Computed values

With r²SCAN, we obtain for Pb₂Bi₂HgSe₅ [R3̄m] a unit-cell volume (hexagonal axes, Z = 3) of 918.0 Å³ and a volume per atom of 30.60 Å³.

With r²SCAN, we obtain for AgCaScF₆ [P3] a unit-cell volume (Z = 1) of 105.1 Å³.

Calculations on Mg₆S₂SeTe₃ [P3m1] with SevenNet-l3i5 (machine-learned potential) yield a unit-cell volume (12 atoms) of 349.6 Å³ and a volume per atom of 29.14 Å³.

Calculations on Ag₂Te₂Se₃ [P1̄] with r2SCAN+rVV10 yield a unit-cell volume of 177.3 Å³ and a number of atoms in the cell of 7.